## Zr4RhCu (P4/mmm)
r²SCAN results
states at the Fermi level: 0.61 per eV per atom

## ZrRhIn (Pnma)
r²SCAN results
states at the Fermi level: 0.49 per eV per atom

## La3RuCu (C2/m)
r²SCAN results
states at the Fermi level: 0.67 per eV per atom

## CaPdAuBi (F-43m)
r²SCAN results
states at the Fermi level: 0.32 per eV per atom